DFT results

hafnon (hafnium orthosilicate), Va<sub>O</sub>–Va<sub>Si</sub> complex / DFT-HSE06 (remark: v_O–v_Si(+2) can rearrange into a lower defect; the host may rearrange around v_O–v_Si(+2); the host may rearrange around v_O–v_Si(+1); v_O–v_Si can rearrange into a lower defect) / transition level above valence band (+2/+1) 1.42 eV / transition level below conduction band (+2/+1) 5.82 eV
HfO2 (Pca21), Hf vacancy / DFT-r2SCAN (remark: v_Hf(0) can rearrange into a lower defect; the host may rearrange around v_Hf(0); the host may rearrange around v_Hf(-1); v_Hf can rearrange into a lower defect) / transition level above valence band (0/-1) 0.70 eV
trigonal BaBi<sub>4</sub>Mg<sub>5</sub> (P-3m1), Cr<sub>Mg</sub> center, site 2d at 1/3 2/3 0.2 / r2SCAN+rVV10 with HSE06 band edges / transition level above valence band (+1/0) 0.00 eV / transition level below conduction band (+1/0) 0.59 eV / transition level above valence band (0/-1) 0.30 eV / transition level below conduction band (0/-1) 0.29 eV
rhombohedral AlAsSeZn (R3m), N<sub>Se</sub> center / DFT-HSE06 / transition level above valence band (0/-1) 0.08 eV / transition level below conduction band (0/-1) 2.34 eV
a-Zr<sub>18.18</sub>Al<sub>18.18</sub>O<sub>63.64</sub> (at.%), B<sub>Al</sub> center, mean over sites / DFT-r2SCAN (remark: the same calculation in HSE06 failed its lab check; a learned potential made the glass) / transition level above valence band (+1/0) 0.30 eV / transition level above valence band (0/-1) 3.81 eV
6H-carborundum (P6<sub>3</sub>mc), N<sub>C</sub> center, site 2a at 0 0 0.37 / DFT-HSE06 (remark: further charges may be stable) / transition level above valence band (+1/0) 2.83 eV / transition level below conduction band (+1/0) 0.08 eV [measured: SiC (6H, P63mc): defect level below the conduction band = 142.4 meV (for N, donor, k2 site), defect level below the conduction band = 142 meV (for N, donor, k2 site)]
beta-aluminium titanate (Cmcm), H<sub>i</sub> center / DFT-HSE06 / transition level above valence band (+1/0) 3.64 eV / transition level below conduction band (+1/0) 1.11 eV / transition level above valence band (0/-1) 4.55 eV / transition level below conduction band (0/-1) 0.20 eV
a-Ta<sub>28.57</sub>O<sub>71.43</sub> (at.%), Zr<sub>Ta</sub> center, mean over sites / DFT-r2SCAN (remark: the same calculation in HSE06 failed its lab check; a learned potential made the glass) / transition level above valence band (0/-1) 0.30 eV / transition level above valence band (-1/-2) 3.82 eV
cubic Ba<sub>2</sub>O<sub>6</sub>SbSc (Fm-3m), Ba<sub>Sc</sub> center / r2SCAN with HSE06 band edges (remark: further charges may be stable) / transition level above valence band (0/-1) 0.91 eV / transition level below conduction band (0/-1) 4.44 eV
monoclinic Ba<sub>2</sub>BiO<sub>6</sub>Sb, Bi<sub>Ba</sub> center / DD-RSH-CAM (remark: further charges may be stable) / transition level above valence band (+1/0) 2.86 eV / transition level below conduction band (+1/0) 0.62 eV
Y3TaO7 (C2221), F on O's site, site 8c at 0.18 0.37 0.54 / DFT-HSE06 / transition level above valence band (+1/-1) 3.98 eV / transition level below conduction band (+1/-1) 1.17 eV
monoclinic silver zinc phosphate (P2<sub>1</sub>/c), F<sub>O</sub> center, site 4e at 0.07 0.12 0.19 / DFT-HSE06 / transition level above valence band (+1/-1) 3.11 eV / transition level below conduction band (+1/-1) 0.49 eV
orthorhombic AgBiCl<sub>2</sub>S (Cmcm), Cl<sub>S</sub> center / r2SCAN with HSE06 band edges (remark: further charges may be stable) / transition level above valence band (+1/-1) 1.71 eV / transition level below conduction band (+1/-1) 0.25 eV
monoclinic lanthanum orthoniobate, Cr<sub>Nb</sub> center / r2SCAN with HSE06 band edges / transition level above valence band (+1/0) 2.49 eV / transition level below conduction band (+1/0) 2.88 eV
monoclinic Ba<sub>2</sub>BiO<sub>6</sub>Ta (C2/m), Pb<sub>Bi</sub> center / DFT-HSE06 (remark: The perfect crystal gains by a distortion that a defect or a carrier set off in another calculation, so it is probably unstable at 0 K, and these numbers are for the undistorted form) / transition level above valence band (+1/-1) 1.04 eV / transition level below conduction band (+1/-1) 2.49 eV
monoclinic calcium magnesium disilicate (C2/c), Va<sub>Mg</sub> center / r2SCAN with HSE06 band edges / transition level above valence band (-1/-2) 3.09 eV / transition level below conduction band (-1/-2) 3.41 eV
MgGeN2 (Cm), Al on Mg's site, site 2a at 0 0 0 / DFT-HSE06 / transition level above valence band (+1/0) 2.72 eV / transition level below conduction band (+1/0) 0.04 eV
orthorhombic calcium pyroselenite (Pbca), C<sub>O</sub> center, site 8c at 0.21 0.21 0.01 / DD-RSH-CAM (remark: further charges may be stable) / transition level above valence band (+1/0) 2.86 eV / transition level below conduction band (+1/0) 3.72 eV / transition level above valence band (0/-1) 3.94 eV / transition level below conduction band (0/-1) 2.65 eV / transition level above valence band (-1/-2) 4.56 eV / transition level below conduction band (-1/-2) 2.03 eV
inverse spinel dizinc stannate (Imma), Va<sub>Zn</sub> center, site 4c at 0.25 0.25 0.25 / r2SCAN with HSE06 band edges (remark: further charges may be stable) / transition level above valence band (-1/-2) 1.21 eV / transition level below conduction band (-1/-2) 1.61 eV
BiSb3O9 (P21/m), interstitial H / DFT-HSE06 (remark: further charges may be stable) / transition level above valence band (+1/0) 3.64 eV / transition level below conduction band (+1/0) 0.04 eV
rhombohedral hafnium disulphide (R-3m), Sc<sub>Hf</sub> center / DFT-HSE06 / transition level above valence band (0/-1) 0.03 eV / transition level below conduction band (0/-1) 1.75 eV
magnesium aluminum oxide spinel, O<sub>i</sub> center / DFT-HSE06 / transition level above valence band (+1/0) 1.10 eV / transition level below conduction band (+1/0) 6.08 eV / transition level above valence band (0/-1) 4.32 eV / transition level below conduction band (0/-1) 2.85 eV / transition level above valence band (-1/-2) 4.39 eV / transition level below conduction band (-1/-2) 2.78 eV
monoclinic F<sub>4</sub>InSc (C2/c), F<sub>i</sub> center / DD-RSH-CAM / transition level above valence band (+1/-1) 1.79 eV / transition level below conduction band (+1/-1) 2.98 eV
wurtzite zinc(II) selenide, Se<sub>Zn</sub> center / DFT-HSE06 / transition level above valence band (-1/-2) 1.90 eV / transition level below conduction band (-1/-2) 0.56 eV
orthorhombic aluminium oxide (Pbcn), Va<sub>O</sub> center, site 4c at 0 0.95 0.25 / DD-RSH-CAM (remark: further charges may be stable) / transition level above valence band (+2/+1) 5.45 eV / transition level below conduction band (+2/+1) 3.87 eV / transition level above valence band (+1/0) 5.62 eV / transition level below conduction band (+1/0) 3.71 eV
Mg6CdZnO8 (P4/mmm), Cd vacancy / r2SCAN with HSE06 band edges (remark: further charges may be stable) / transition level above valence band (-1/-2) 0.36 eV / transition level below conduction band (-1/-2) 2.60 eV
elemental silicon-I, C<sub>Si</sub>–N<sub>Si</sub> complex / DFT-r2SCAN / transition level above valence band (0/-1) 0.36 eV
2H-aluminium nitride, S<sub>N</sub>–N<sub>i</sub> complex / DFT-HSE06 / transition level above valence band (+1/0) 1.43 eV / transition level below conduction band (+1/0) 4.17 eV
Ag2GaAlS4 (I-4), F on S's site / DFT-HSE06 / transition level above valence band (+1/-1) 1.90 eV / transition level below conduction band (+1/-1) 0.81 eV
monoclinic CdCu<sub>2</sub>GeS<sub>3</sub>Te (Cm), H<sub>i</sub> center / r2SCAN with HSE06 band edges / transition level above valence band (+1/0) 0.86 eV / transition level below conduction band (+1/0) 0.34 eV
orthorhombic strontium tellurate (Pbcn), O<sub>i</sub> center / r2SCAN with HSE06 band edges (remark: further charges may be stable) / transition level above valence band (+1/0) 1.84 eV / transition level below conduction band (+1/0) 2.48 eV / transition level above valence band (0/-1) 2.85 eV / transition level below conduction band (0/-1) 1.48 eV / transition level above valence band (-1/-2) 3.19 eV / transition level below conduction band (-1/-2) 1.13 eV
2H-tungsten(IV) selenide (P6<sub>3</sub>/mmc), Sn<sub>Se</sub> center / DD-RSH-CAM / transition level above valence band (+1/0) 0.12 eV / transition level below conduction band (+1/0) 1.39 eV / transition level above valence band (0/-1) 0.70 eV / transition level below conduction band (0/-1) 0.82 eV / transition level above valence band (-1/-2) 1.15 eV / transition level below conduction band (-1/-2) 0.37 eV